crystal; space group; functional; remark; result
trigonal Ca9Pb3O2; P-3m1; r²SCAN; -; magnetic moment 0.00 μB/formula unit
NIO3; Pnma; r2SCAN+rVV10; -; total spin moment 0.00 μB per formula unit
hexagonal ErHPo; P-6m2; r²SCAN; 4f moments left out; total spin moment 0.00 μB per formula unit
tetragonal SrMnPb2; P4/nmm; GGA-PBE; -; total magnetic moment 0.00 μB/formula unit
trigonal AuBiCo6In4; P3m1; GGA-PBEsol; another spin order may be lower; net moment per formula unit 6.02 μB
LiBa3Ru2O9; Cmcm; r²SCAN; the magnetic order is undecided; net magnetic moment 0.00 μB/formula unit
orthorhombic BaMnPbSb; Imm2; vdW-DF-cx; -; total spin moment 0.03 μB per formula unit
trigonal BaNpTiO6; P-31c; r2SCAN+U; -; magnetic moment per formula unit 1.00 μB
ScCrTeO6; P-31c; r2SCAN+U; -; net magnetic moment 0.00 μB/formula unit
tetragonal Ni3Zn; I4/mmm; r2SCAN+rVV10; -; magnetic moment 1.52 μB per formula unit
double perovskite Ba2InNbO6; -; GGA-PBEsol; -; total magnetic moment 0.00 μB per formula unit
orthorhombic NaLa4CoO8; Cmmm; r²SCAN; -; total magnetization per formula unit 0.00 μ_B
rhombohedral MgGe(BO3)2; R-3; r²SCAN; -; net moment 0.00 μB/formula unit
monoclinic Y2MnGe2; C2/m; r²SCAN; -; total magnetic moment 0.00 μB/formula unit
orthorhombic Hf5Si4; Pnma; r²SCAN; -; total magnetization per formula unit 0.00 μ_B
CuNiPdO4; Imma; r2SCAN+U; the magnetic order is undecided; total magnetic moment 0.00 μB per formula unit
orthorhombic Pt5Co3Al8; Pmmm; GGA-PBEsol; another spin order may be lower; total magnetization per formula unit 2.39 μ_B
orthorhombic BaSrMgAs2; Cmc21; r2SCAN+rVV10; -; total spin moment 0.00 μB/formula unit
tetragonal KTa7Mo2C9; P4/mmm; r²SCAN; -; total magnetic moment 0.00 μB/formula unit
orthorhombic SrIBr; Pnma; r2SCAN+rVV10; -; net magnetic moment 0.00 μB per formula unit
monoclinic CsTlF2; C2/c; r2SCAN+rVV10; -; net magnetic moment 0.00 μB per formula unit
monoclinic Cs2SiSe3; C2/m; r²SCAN; -; magnetic moment 0.00 μB per formula unit
ZrTi2C; I4/mmm; r²SCAN; -; net moment 0.00 μB/formula unit
orthorhombic NaFeVO4; Cmcm; r²SCAN; -; net moment 0.00 μB/formula unit
rhombohedral Mn4GaGe3; R3; OFR2; other calculations of this phase find no net moment; net moment per formula unit 9.27 μB
KScO2; R-3m; HSE; -; magnetic moment per formula unit 0.00 μB
monoclinic Ba12CoMo11O48; C2; r2SCAN+U; the magnetic order is undecided; net moment 1.00 μB/formula unit
rhombohedral FeAl2(PO4)3; R3c; r2SCAN+U; -; total magnetic moment per formula unit 0.00 μB
Sr3Cr2O5; Immm; r²SCAN; -; total magnetic moment per formula unit 0.00 μB
Ca2InGa2; P4/mbm; GGA-PBE; -; total spin moment 0.00 μB/formula unit
cubic Li13P4N10Br3; Fm-3m; HSE; -; total magnetic moment per formula unit 0.00 μB
Hg2SnSiP4; I-4; r2SCAN+rVV10; -; magnetic moment 0.00 μB/formula unit